Computed values

InN(0001)A/TlInTe2(110) by r2SCAN+rVV10 with HSE06 band edges => hole barrier from InN into TlInTe2 -1.31 eV, electron barrier from TlInTe2 into InN -1.53 eV
Cu2HgSiSe4(010)/Mg2Ge(111) by r2SCAN+rVV10 with HSE06 band edges => hole barrier from Cu2HgSiSe4 into Mg2Ge -1.23 eV, electron barrier from Mg2Ge into Cu2HgSiSe4 -0.61 eV
SrS2(001)/InAs(100) by r2SCAN+rVV10 with HSE06 band edges => hole barrier from SrS2 into InAs -0.28 eV, electron barrier from InAs into SrS2 1.81 eV
R-3m LaCuO2(01-12) on F-43m InP(100) by r2SCAN+rVV10 with HSE06 band edges => hole barrier from LaCuO2 into InP -1.49 eV, electron barrier from InP into LaCuO2 0.944 eV